Simulation summary

When Na2Ni2CoO6 (space group C2/m) is calculated with HSE06, the theoretical smallest direct gap is 2.38 eV.